MoSi (space group P213) by MACE-MPA-0 (machine-learned potential) => conventional cell volume (Z = 4) 116.7 Å³, volume per atom 14.59 Å³
reidite (zirconium silicate) (space group No. 88) by PW91 => unit-cell volume 241.4 Å³, number of atoms in the cell 24
WC-type niobium nitride by DFT (LDA) => unit cell volume (2 atoms) 21.38 Å³
InScY<sub>2</sub>N<sub>4</sub> (space group No. 123) by vdW-DF3-opt1 => conventional cell volume 106.4 Å³, number of formula units Z 1
TlGeP (space group P3m1) by r2SCAN+SOC => cell volume V 154.7 Å³, number of atoms in the cell 6
Ga<sub>2</sub>Cu<sub>3</sub>Ag<sub>3</sub> (space group No. 47) by DFT-HSE06 => unit cell volume (Z = 1) 119.9 Å³
Pb<sub>4</sub>Ni (space group No. 69) by DFT-r2SCAN => unit cell volume (Z = 4) 550.0 Å³
La<sub>4</sub>Tl<sub>8</sub>K<sub>4</sub>SeS<sub>11</sub> (space group No. 6) by r2SCAN+rVV10 => unit cell volume 871.4 Å³, number of atoms in the cell 28
HgCdTe<sub>2</sub> (space group No. 115) by MACE-MPA-0 (machine-learned potential) => conventional cell volume 147.6 Å³, number of formula units Z 1
AlTmO<sub>3</sub> (space group No. 194) by DFT-r2SCAN => volume of the unit cell (10 atoms) 113.1 Å³
KNaCdTe2 (space group I-4m2) by vdW-DF3-opt1 => unit cell volume 323.7 Å³, number of formula units Z 2
Mo<sub>3</sub>Ag (space group No. 123) by DFT-r2SCAN => unit-cell volume (4 atoms) 64.43 Å³
cinnabar (mercury sulfide) by r2SCAN+D3(BJ) => cell volume V 144.9 Å³, number of atoms in the cell 6
SnSiO<sub>4</sub> (space group No. 113) by rigid-ion Morse (force field) => unit cell volume 120.9 Å³, number of atoms in the cell 12
In3AlP4 (space group I212121) by PET-OMat-S (machine-learned potential) => unit cell volume 795.0 Å³, number of formula units Z 4
Mg2CdSc6Zn3 (space group Cmmm) by PET-MAD-S 1.6 (machine-learned potential) => conventional cell volume (Z = 2) 492.0 Å³
Al<sub>4</sub>MgCaC<sub>4</sub> (space group No. 10) by DFT-r2SCAN => unit cell volume (10 atoms) 122.5 Å³
Sn<sub>4</sub>Na (space group No. 87) by DFT-r2SCAN => cell volume V 282.9 Å³, number of atoms in the cell 10, volume per atom 28.29 Å³
LiMn3Br8 (space group R-3m) by r2SCAN+U+rVV10 => cell volume (hexagonal axes) 928.8 Å³, number of formula units Z 3
Cr<sub>6</sub>In<sub>2</sub>Se<sub>5</sub>S<sub>7</sub> (space group No. 44) by DFT-r2SCAN => unit cell volume 1729 Å³, number of atoms in the cell 80, volume per atom 21.61 Å³
Ni3PdGe4 (space group Pm) by DFT-PBEsol => volume of the unit cell 110.6 Å³, number of atoms in the cell 8
Nd3CoNi2Ga3 (space group P-6) by DFT-PBE => cell volume 172.5 Å³, number of atoms in the cell 9
AlGaS<sub>3</sub> (space group No. 12) by DFT-PBEsol => unit cell volume (20 atoms) 380.7 Å³
face-centered cubic silver by DFT-PBE => unit cell volume (4 atoms) 71.14 Å³
C<sub>18</sub>H<sub>20</sub>N<sub>8</sub>O<sub>2</sub>Pd (space group No. 2) by r2SCAN+rVV10 => volume of the unit cell 460.6 Å³, number of formula units Z 1
Ba2Mn2As2O (space group C2/m) by DFT-r2SCAN => volume of the unit cell 323.4 Å³, number of atoms in the cell 14
Ca<sub>2</sub>S<sub>2</sub>O<sub>4</sub> (space group No. 57) by DFT-r2SCAN => volume of the conventional unit cell (Z = 4) 505.6 Å³
Ca<sub>4</sub>TeSIBr (space group No. 10) by DFT-PBEsol => cell volume V (Z = 1) 222.5 Å³, volume per atom 27.81 Å³
NiF3 (space group P21/c) by r2SCAN+U => volume of the unit cell (16 atoms) 176.0 Å³
AgSr<sub>4</sub> (space group No. 43) by DFT-r2SCAN => cell volume (Z = 8) 1984 Å³
Cs2AuCl (space group Cmcm) by PET-OMat-S+D3(BJ) (machine-learned potential) => unit cell volume 659.1 Å³, number of formula units Z 4
Ga<sub>4</sub>PN<sub>3</sub> (space group No. 215) by SevenNet-0 (machine-learned potential) => conventional cell volume (8 atoms) 112.8 Å³, volume per atom 14.10 Å³